* WPtPd (No. 44): GGA-PBEsol cell volume 88.70 Å³, number of formula units Z 2
* CuP2O6 (C2/c): r²SCAN volume of the conventional unit cell (Z = 4) 407.2 Å³
* cubic Ag3PO4: r²SCAN unit-cell volume 217.9 Å³, number of atoms in the cell 16
* Ba4Cu3O6Se (No. 229): r²SCAN conventional cell volume (Z = 2) 482.7 Å³
* AcTh2GeN5 (No. 140): r²SCAN volume of the unit cell 544.3 Å³, number of formula units Z 4
* SnGeSi2N4 (I-4): PET-OMat-S (machine-learned potential) volume of the unit cell (16 atoms) 207.5 Å³
* ZnSc6S5 (No. 12): r²SCAN unit-cell volume 434.2 Å³, number of formula units Z 2, volume per atom 18.09 Å³
* ScTlSeTe (R3m): GGA-PBE unit cell volume (hexagonal axes) 351.2 Å³, number of formula units Z 3
* MnRuAs (P-62m): GGA-PBEsol conventional cell volume 128.5 Å³, number of atoms in the cell 9, volume per atom 14.28 Å³
* BaSrHgSn (F-43m): r²SCAN unit cell volume 563.0 Å³, number of atoms in the cell 16
* orthorhombic acetic acid (C2H4O2): rVV10 conventional cell volume 286.2 Å³, number of formula units Z 4
* B33 ZrNi (No. 63): revTPSS volume of the conventional unit cell 130.1 Å³, number of formula units Z 4
* TiSn2S5Se (No. 8): rev-vdW-DF2 unit cell volume (18 atoms) 404.1 Å³
* LaPb3 (R-3m): r²SCAN volume of the conventional unit cell (hexagonal axes, 12 atoms) 363.6 Å³
* Ba2YVO6 (No. 225): r²SCAN volume of the unit cell 562.4 Å³, number of atoms in the cell 40
* Ag4O3 (No. 141): r2SCAN+D3(BJ) unit cell volume (28 atoms) 445.1 Å³, volume per atom 15.90 Å³